DFT results

formula  symmetry  system  theory  remark  result  expt.
InZnNaCl$_{6}$  No. 163  -  r2SCAN+rVV10  -  electron density of states mass 0.58 m_e; effective density of conduction states at 300 K 1.1e+19 per cm³; distance to the next conduction band 0.27 eV; hole mass 5.0 m_e; hole density of states mass 14 m_e; effective density of valence states at 300 K 1.3e+21 per cm³  -
RbSbF4  Ama2  (010) surface  r²SCAN  -  surface ionization energy 6.45 eV  -
Sn$_{2}$Pd$_{13}$Co$_{2}$Hf$_{3}$  No. 12  -  PBEsol  -  formation energy -0.60 eV/atom  -
CuPdY$_{2}$  No. 11  -  r²SCAN  -  bulk modulus 80 GPa  -
Hf$_{15}$Ge$_{16}$  No. 8  -  PBEsol  -  density 11.27 g/cm³; energy above competing phases 47 meV/atom; states at Fermi level 0.35 per eV per atom  -
TlBr$_{2}$Cl  No. 52  -  r2SCAN+rVV10  -  energy above hull 11 meV/atom; cohesive energy 2.34 eV/atom; density 5.56 g/cm³; formation energy with spin-orbit coupling -0.667 eV/atom  -
Ni2ZnAl  P4/mmm  -  r²SCAN  -  plasma energy 6.3 eV; root mean square Fermi speed 0.61 ×10⁶ m/s; states of both spins at Fermi level 0.49 per eV per atom; electron phonon coupling lambda 0.27; transport electron phonon coupling 0.31; phonon energy below which half of the transport coupling lies 16 meV  -
AgY$_{2}$  No. 63  -  r²SCAN  -  unscreened plasma energy of free electrons 3.22 eV; least unscreened plasma energy over polarisations 2.30 eV; lowest plasmon 11.23 eV; plasmonic quality −ε1/ε2 at 633 nm 0.11; sunlight absorbed by an opaque piece 42 %; daylight through a 10 nm film 31 %  -
Mg3BN3  P63/mmc  N on B's site, in the growth that favours it most  r2SCAN with HSE06 band edges  -  formation energy with Fermi level in mid gap 3.78 eV  -
AcSF  No. 129  N dopant on a S site  r2SCAN with HSE06 band edges  further charges may be stable  emission width at 300 K (hole capture at charge -1) 0.54 eV  -
K4V(CN)6  P21/c  -  HSE06  -  theoretical least direct gap 2.96 eV  -
silver(001)–alumina(0001) (corundum type) interface  -  -  r2SCAN+rVV10  this method failed a lab check: a work of adhesion's change between two substrates  work of separation 0.96 J/m²; work of adhesion (at most twice the metal's surface energy) 0.96 J/m²; contact angle 105 degrees  Ag on Al2O3 (α): work of adhesion = 0.435 J/m² (solid metal, hydrogen atmosphere, high temperature, contact angle)
Al$_{3}$Ru$_{4}$Si  No. 166  -  r²SCAN  -  mean Bader charge (Ru) -1.74 e; mean Bader charge (Al) 2.12 e; mean Bader charge (Si) 0.60 e  -
Bi$_{2}$Ni  No. 62  -  r2SCAN+rVV10  -  permittivity at 633 nm (ε1) -4.1; permittivity at 633 nm (ε2) 28  -
MnLaSbO$_{6}$(11$\bar{2}$0) surface  No. 149  top layer O, then O and O  r2SCAN+U  -  moment within spheres of topmost atoms (Mn) 2.43 μB  -
Ho$_{2}$Na$_{3}$SbSe$_{6}$  No. 12  -  r2SCAN+rVV10 shifted to the HSE06 gap  4f levels left out  onset of direct absorption at 1 per μm 3.03 eV; theoretical onset above band gap 0.26 eV; onset of direct absorption at 10 per μm 3.09 eV; direct absorption at 589 nm 0.00 per μm; efficiency of an ideal solar cell 0.5 μm thick by direct absorption 3.8 %  -
Cu$_{2}$Bi$_{2}$O$_{2}$TeS  No. 99  negative charge carriers (e⁻)  r2SCAN+SOC  The undoped crystal's own electrons and holes change the coefficient by 10 μV/K or more up to 10¹⁹ per cm³ at 300 K, up to 10²⁰ at 600 K and up to 10²⁰ at 900 K, and the second set's often at heavier doping and lower temperature too. Those values, of which some even have their sign reversed, hang on the gap, and on giving electrons and holes the same relaxation time. r2SCAN usually makes a gap too narrow. HSE06 gives these bands a gap of 0.27 eV  Seebeck coefficient at 300 K (doping 1e+18 per cm³) 27 μV/K; Seebeck coefficient at 300 K (doping 1e+19 per cm³) -56 μV/K; Seebeck coefficient at 300 K (doping 1e+20 per cm³) -77 μV/K; Seebeck coefficient at 300 K (doping 1e+21 per cm³) -38 μV/K  -
PtCoTiMg  No. 216  -  r²SCAN  -  electrons per atom (filled shells, Ti 3d) 3.0; band centre from the Fermi level (filled shells, Ti 3d) -2.31 eV; electrons per atom (filled shells, Co 3d) 7.9; band centre from the Fermi level (filled shells, Co 3d) -2.09 eV; electrons per atom (filled shells, Pt 5d) 9.1; band centre from the Fermi level (filled shells, Pt 5d) -4.20 eV  -
CaTa2O6  C2/m  -  HSE06  -  theoretical least direct gap 5.87 eV; theoretical band gap with spin-orbit coupling 5.86 eV; theoretical least direct gap with spin-orbit coupling 5.86 eV  CaTa2O6 (phase not stated): band gap = 4.0 eV
Mn$_{5}$O$_{9}$F  No. 1  -  r2SCAN+U+rVV10  -  shear modulus 48.9 GPa; Young's modulus 120 GPa; Poisson ratio 0.23; density 4.54 g/cm³; hydrostatic bulk modulus 44.4 GPa; universal anisotropy index 10  -
InAg$_{2}$Au$_{3}$(100) surface  No. 59  slab thickness = 7.2 Å  HSE06  -  theoretical band gap 0.00 eV  -
Bi$_{4}$Ca$_{12}$N$_{3}$Se  No. 229  -  r2SCAN+rVV10  -  permittivity at 633 nm (ε1) 11; permittivity at 633 nm (ε2) 1.8  -
ZrNp$_{2}$S$_{6}$  No. 12  -  r2SCAN+rVV10  -  electron mass (along b) 8.3 m_e; electron mass (along a) 30 m_e  -
AgCuPt  No. 107  -  r²SCAN  -  unscreened plasma energy of free electrons 7.06 eV; least unscreened plasma energy over polarisations 6.25 eV; plasmonic quality −ε1/ε2 at 633 nm 0.33; sunlight absorbed by an opaque piece 32 %; daylight through a 10 nm film 25 %; width of hyperbolic range 0.00 eV  -
CuNiMn$_{2}$(101) surface  No. 139  -  r²SCAN  -  work function 4.05 eV  -
Ta$_{2}$FeCa$_{2}$O$_{8}$  No. 15  -  r2SCAN+U  -  volume 12.5 Å³/atom  -
Pd$_{3}$Sc$_{4}$  No. 166  -  r²SCAN  -  volume 19.7 Å³/atom  -
HgLa$_{2}$O$_{4}$  No. 12  -  DD-RSH-CAM with spin-orbit coupling  -  theoretical band gap 4.89 eV  -
hexagonal antiperovskite Ba3SbN  P63/mmc  C on Sb's site  r2SCAN+rVV10 with HSE06 band edges  -  transition level above valence band (+2/+1) 0.11 eV; transition level below conduction band (+2/+1) 1.32 eV; transition level above valence band (+1/0) 0.47 eV; transition level below conduction band (+1/0) 0.96 eV; transition level above valence band (0/-1) 0.89 eV; transition level below conduction band (0/-1) 0.55 eV  -
HfZnLaAs$_{3}$  No. 11  neutral antisite Zn on the As sublattice (next to 1 Hf, 2 La and 3 Zn), 24-atom supercell, elemental reference states  PBEsol  -  formation energy 2.01 eV  -
HgFr$_{4}$Sb$_{2}$  No. 166  -  r2SCAN+rVV10  -  formation energy -0.54 eV/atom  -
Zn$_{3}$Ag$_{2}$Hf  No. 191  -  r²SCAN  -  volume 16.6 Å³/atom  -